Computed values

orthorhombic ordered Hg0.75Zn0.25Te in Amm2, at a pressure of 1 GPa; r²SCAN; first-shell Hg bond distance (max.) 2.828 angstrom; (V − V0)/V0 -2.265 %